Computed values

Compound	Space group	Theory	Remark	Result
trigonal Bi2Sn5S8	P-3m1	HSE06 + spin-orbit coupling	-	Seebeck coefficient Sa of the undoped material at 300 K 66 μV/K; Seebeck coefficient Sa of the undoped material at 600 K 70 μV/K; Seebeck coefficient Sa of the undoped material at 900 K 64 μV/K
HoAl3	Pm-3m	HSE06 hybrid DFT	-	thermoelectric power of the undoped crystal at 300 K 0 μV/K; thermoelectric power of the undoped crystal at 600 K 0 μV/K; thermoelectric power of the undoped crystal at 900 K -1 μV/K
CaYCuSeS2	Cmcm	r2SCAN + spin-orbit coupling	-	thermoelectric power of the undoped crystal at 900 K -248 μV/K
orthorhombic SrRh2Ga2	Fddd	r2SCAN + spin-orbit coupling	The undoped crystal's own electrons and holes change the coefficient by 10 μV/K or more up to 10¹⁹ per cm³ at 300 K, up to 10²⁰ at 600 K and up to 10²¹ at 900 K, and the second set's often at heavier doping and lower temperature too. Those values, of which some even have their sign reversed, hang on the gap, and on giving electrons and holes the same relaxation time. HSE06 gives these bands a gap of 0.05 eV	Seebeck coefficient Sa of the undoped material at 300 K 40 μV/K; Seebeck coefficient Sa of the undoped material at 600 K 86 μV/K; Seebeck coefficient Sa of the undoped material at 900 K 42 μV/K; intrinsic Seebeck coefficient along the b axis at 300 K -42 μV/K; intrinsic Seebeck coefficient along the b axis at 600 K -11 μV/K; intrinsic Seebeck coefficient along the b axis at 900 K 14 μV/K
monoclinic Te3Se4	C2/m	r2SCAN + spin-orbit coupling	The undoped crystal's own electrons and holes change the coefficient by 10 μV/K or more up to 10²¹ per cm³ at 300 K, up to 10²¹ at 600 K and up to 10²¹ at 900 K, and the second set's often at heavier doping and lower temperature too. Those values, of which some even have their sign reversed, hang on the overlap, and on giving electrons and holes the same relaxation time. r2SCAN can close a real gap. HSE06 gives these bands no gap	Seebeck coefficient S of the undoped material at 300 K along the principal axis of lowest conductivity -6 μV/K; Seebeck coefficient S of the undoped material at 600 K along the principal axis of lowest conductivity -11 μV/K; Seebeck coefficient S of the undoped material at 900 K along the principal axis of lowest conductivity -12 μV/K
trigonal Ca3Cu2Zn2P4	P-3m1	HSE06 + spin-orbit coupling	-	thermoelectric power of the undoped crystal at 600 K 253 μV/K; thermoelectric power of the undoped crystal at 900 K 168 μV/K
orthorhombic Na2AgAs	Cmcm	r2SCAN + spin-orbit coupling	The undoped crystal's own electrons and holes change the coefficient by 10 μV/K or more up to 10¹⁸ per cm³ at 900 K, and the second set's often at heavier doping and lower temperature too. Those values hang on the gap, and on giving electrons and holes the same relaxation time. r2SCAN usually makes a gap too narrow. HSE06 gives these bands a gap of 1.22 eV	Seebeck coefficient Sa of the undoped material at 600 K -368 μV/K; Seebeck coefficient Sa of the undoped material at 900 K -326 μV/K; intrinsic Seebeck coefficient along the b axis at 600 K -413 μV/K; intrinsic Seebeck coefficient along the b axis at 900 K -317 μV/K; intrinsic c-axis thermopower at 600 K -340 μV/K; intrinsic c-axis thermopower at 900 K -264 μV/K
h-WO3	P6/mmm	r2SCAN + spin-orbit coupling	The undoped crystal's own electrons and holes change the coefficient by 10 μV/K or more up to 10¹⁸ per cm³ at 600 K and up to 10¹⁹ at 900 K, and the second set's often at heavier doping and lower temperature too. Those values, of which some even have their sign reversed, hang on the gap, and on giving electrons and holes the same relaxation time. r2SCAN usually makes a gap too narrow. HSE06 gives these bands a gap of 1.68 eV	Seebeck coefficient Sa of the undoped material at 600 K -588 μV/K; Seebeck coefficient Sa of the undoped material at 900 K -411 μV/K; intrinsic c-axis thermopower at 600 K -604 μV/K; intrinsic c-axis thermopower at 900 K -416 μV/K
tetragonal InBi	P4/nmm	HSE06 + spin-orbit coupling	-	Seebeck coefficient Sa of the undoped material at 300 K 36 μV/K; Seebeck coefficient Sa of the undoped material at 600 K 43 μV/K; Seebeck coefficient Sa of the undoped material at 900 K 40 μV/K; intrinsic c-axis thermopower at 300 K 35 μV/K; intrinsic c-axis thermopower at 600 K 50 μV/K; intrinsic c-axis thermopower at 900 K 53 μV/K
rhombohedral HfSe2	R-3m	r2SCAN + spin-orbit coupling	The undoped crystal's own electrons and holes change the coefficient by 10 μV/K or more up to 10¹⁸ per cm³ at 600 K and up to 10¹⁹ at 900 K, and the second set's often at heavier doping and lower temperature too. Those values hang on the gap, and on giving electrons and holes the same relaxation time. r2SCAN usually makes a gap too narrow. HSE06 gives these bands a gap of 0.83 eV	Seebeck coefficient Sa of the undoped material at 300 K 167 μV/K; Seebeck coefficient Sa of the undoped material at 600 K 15 μV/K; Seebeck coefficient Sa of the undoped material at 900 K -40 μV/K; intrinsic c-axis thermopower at 300 K -658 μV/K; intrinsic c-axis thermopower at 600 K -246 μV/K; intrinsic c-axis thermopower at 900 K -87 μV/K
hexagonal CaPdTe	P63/mmc	r2SCAN + spin-orbit coupling	The undoped crystal's own electrons and holes change the coefficient by 10 μV/K or more up to 10¹⁸ per cm³ at 300 K, up to 10¹⁹ at 600 K and up to 10²⁰ at 900 K, and the second set's often at heavier doping and lower temperature too. Those values hang on the gap, and on giving electrons and holes the same relaxation time. r2SCAN usually makes a gap too narrow. HSE06 gives these bands a gap of 0.14 eV	Seebeck coefficient Sa of the undoped material at 300 K -37 μV/K; Seebeck coefficient Sa of the undoped material at 600 K 38 μV/K; Seebeck coefficient Sa of the undoped material at 900 K 70 μV/K; intrinsic c-axis thermopower at 300 K 16 μV/K; intrinsic c-axis thermopower at 600 K -91 μV/K; intrinsic c-axis thermopower at 900 K -132 μV/K
Pt5GaP	P4/mmm	HSE06 + spin-orbit coupling	-	thermoelectric power of the undoped crystal at 300 K 1 μV/K; thermoelectric power of the undoped crystal at 600 K 2 μV/K; thermoelectric power of the undoped crystal at 900 K 2 μV/K
monoclinic Hg2ZnTe3	Cc	HSE06 + spin-orbit coupling	-	intrinsic thermopower along the most conductive direction at 300 K -497 μV/K; intrinsic thermopower along the most conductive direction at 600 K -245 μV/K; intrinsic thermopower along the most conductive direction at 900 K -164 μV/K; intrinsic Seebeck coefficient along the second most conductive axis at 300 K -514 μV/K; intrinsic Seebeck coefficient along the second most conductive axis at 600 K -250 μV/K; intrinsic Seebeck coefficient along the second most conductive axis at 900 K -168 μV/K
Zn2GeSiP4	I-4	r2SCAN + spin-orbit coupling	-	thermoelectric power of the undoped crystal at 900 K 152 μV/K
hexagonal Cs2Ni3S4	P63/mmc	r2SCAN + spin-orbit coupling	The undoped crystal's own electrons and holes change the coefficient by 10 μV/K or more up to 10¹⁹ per cm³ at 900 K, and the second set's often at heavier doping and lower temperature too. Those values, of which some even have their sign reversed, hang on the gap, and on giving electrons and holes the same relaxation time. r2SCAN usually makes a gap too narrow	Seebeck coefficient Sa of the undoped material at 600 K -559 μV/K; Seebeck coefficient Sa of the undoped material at 900 K -479 μV/K
AgInTeSe	Cc	HSE06 + spin-orbit coupling	-	thermoelectric power of the undoped crystal at 600 K -498 μV/K; thermoelectric power of the undoped crystal at 900 K -340 μV/K
Se	C2221	r2SCAN + spin-orbit coupling	-	Seebeck coefficient Sa of the undoped material at 900 K -46 μV/K; intrinsic Seebeck coefficient along the b axis at 900 K 89 μV/K; intrinsic c-axis thermopower at 900 K -323 μV/K
ZnIr2Se4	Fd-3m	HSE06 + spin-orbit coupling	-	thermoelectric power of the undoped crystal at 900 K -663 μV/K
K2GeAs2	Ibam	r2SCAN + spin-orbit coupling	The undoped crystal's own electrons and holes change the coefficient by 10 μV/K or more up to 10¹⁸ per cm³ at 900 K, and the second set's often at heavier doping and lower temperature too. Those values hang on the gap, and on giving electrons and holes the same relaxation time. r2SCAN usually makes a gap too narrow. HSE06 gives these bands a gap of 1.58 eV	thermoelectric power of the undoped crystal at 600 K -70 μV/K; thermoelectric power of the undoped crystal at 900 K -94 μV/K
rhombohedral B4C	R-3m	r2SCAN + spin-orbit coupling	-	thermoelectric power of the undoped crystal at 900 K 356 μV/K
monoclinic AgCuIn2Te2Se2	C2	HSE06 + spin-orbit coupling	-	thermoelectric power of the undoped crystal at 600 K -391 μV/K; thermoelectric power of the undoped crystal at 900 K -266 μV/K
hexagonal CaCuAs	P63/mmc	HSE06 + spin-orbit coupling	-	Seebeck coefficient Sa of the undoped material at 300 K 569 μV/K; Seebeck coefficient Sa of the undoped material at 600 K 284 μV/K; Seebeck coefficient Sa of the undoped material at 900 K 200 μV/K; intrinsic c-axis thermopower at 300 K -277 μV/K; intrinsic c-axis thermopower at 600 K -229 μV/K; intrinsic c-axis thermopower at 900 K -201 μV/K
YbZnSn	P63mc	r2SCAN + spin-orbit coupling	The undoped crystal's own electrons and holes change the coefficient by 10 μV/K or more up to 10²¹ per cm³ at 300 K, up to 10²¹ at 600 K and up to 10²¹ at 900 K, and the second set's often at heavier doping and lower temperature too. Those values, of which some even have their sign reversed, hang on the overlap, and on giving electrons and holes the same relaxation time. r2SCAN can close a real gap	Seebeck coefficient Sa of the undoped material at 300 K -60 μV/K; Seebeck coefficient Sa of the undoped material at 600 K -69 μV/K; Seebeck coefficient Sa of the undoped material at 900 K -68 μV/K; intrinsic c-axis thermopower at 300 K -42 μV/K; intrinsic c-axis thermopower at 600 K -56 μV/K; intrinsic c-axis thermopower at 900 K -61 μV/K
Cu2MgRh4S8	R-3m	HSE06 + spin-orbit coupling	-	Seebeck coefficient Sa of the undoped material at 600 K -544 μV/K; Seebeck coefficient Sa of the undoped material at 900 K -402 μV/K; intrinsic c-axis thermopower at 600 K -683 μV/K; intrinsic c-axis thermopower at 900 K -476 μV/K
tetragonal LiIrSn4	I4/mcm	r2SCAN + spin-orbit coupling	The undoped crystal's own electrons and holes change the coefficient by 10 μV/K or more up to 10²¹ per cm³ at 300 K, up to 10²¹ at 600 K and up to 10²¹ at 900 K, and the second set's often at heavier doping and lower temperature too. Those values, of which some even have their sign reversed, hang on the overlap, and on giving electrons and holes the same relaxation time. HSE06 gives these bands no gap	Seebeck coefficient Sa of the undoped material at 300 K -11 μV/K; Seebeck coefficient Sa of the undoped material at 600 K -18 μV/K; Seebeck coefficient Sa of the undoped material at 900 K -22 μV/K; intrinsic c-axis thermopower at 300 K -26 μV/K; intrinsic c-axis thermopower at 600 K -19 μV/K; intrinsic c-axis thermopower at 900 K -10 μV/K
hexagonal Na2OsO4	P-62m	HSE06 + spin-orbit coupling	The electrons are so heavy that they may hop rather than move in bands, which the calculation assumes	thermoelectric power of the undoped crystal at 900 K 1007 μV/K
ullmannite-type BiIrTe	-	r2SCAN + spin-orbit coupling	The undoped crystal's own electrons and holes change the coefficient by 10 μV/K or more up to 10¹⁸ per cm³ at 600 K and up to 10¹⁹ at 900 K, and the second set's often at heavier doping and lower temperature too. Those values hang on the gap, and on giving electrons and holes the same relaxation time. r2SCAN usually makes a gap too narrow. HSE06 gives these bands a gap of 0.86 eV	thermoelectric power of the undoped crystal at 300 K 142 μV/K; thermoelectric power of the undoped crystal at 600 K 89 μV/K; thermoelectric power of the undoped crystal at 900 K 21 μV/K
trigonal BaGaSnH	P3m1	r2SCAN + spin-orbit coupling	The undoped crystal's own electrons and holes change the coefficient by 10 μV/K or more up to 10¹⁸ per cm³ at 600 K and up to 10¹⁹ at 900 K, and the second set's often at heavier doping and lower temperature too. Those values hang on the gap, and on giving electrons and holes the same relaxation time. r2SCAN usually makes a gap too narrow. HSE06 gives these bands a gap of 0.69 eV	thermoelectric power of the undoped crystal at 300 K -304 μV/K; thermoelectric power of the undoped crystal at 600 K -188 μV/K; thermoelectric power of the undoped crystal at 900 K -146 μV/K
monoclinic SrCaGaGeN	P21/m	HSE06 + spin-orbit coupling	-	intrinsic thermopower along the most conductive direction at 300 K 594 μV/K; intrinsic thermopower along the most conductive direction at 600 K 334 μV/K; intrinsic thermopower along the most conductive direction at 900 K 252 μV/K; intrinsic Seebeck coefficient along the second most conductive axis at 300 K -453 μV/K; intrinsic Seebeck coefficient along the second most conductive axis at 600 K -287 μV/K; intrinsic Seebeck coefficient along the second most conductive axis at 900 K -223 μV/K
orthorhombic BiMgO3	Pnma	HSE06 + spin-orbit coupling	-	Seebeck coefficient Sa of the undoped material at 300 K 8 μV/K; Seebeck coefficient Sa of the undoped material at 600 K 11 μV/K; Seebeck coefficient Sa of the undoped material at 900 K 15 μV/K; intrinsic Seebeck coefficient along the b axis at 300 K -1 μV/K; intrinsic Seebeck coefficient along the b axis at 600 K 6 μV/K; intrinsic Seebeck coefficient along the b axis at 900 K 10 μV/K
monoclinic Zn2Si2SbAs3	C2	HSE06 + spin-orbit coupling	-	thermoelectric power of the undoped crystal at 900 K -202 μV/K
monoclinic Sn3TeSeS	P21/m	HSE06 + spin-orbit coupling	-	Seebeck coefficient S of the undoped material at 300 K along the principal axis of lowest conductivity -852 μV/K; Seebeck coefficient S of the undoped material at 600 K along the principal axis of lowest conductivity -455 μV/K; Seebeck coefficient S of the undoped material at 900 K along the principal axis of lowest conductivity -339 μV/K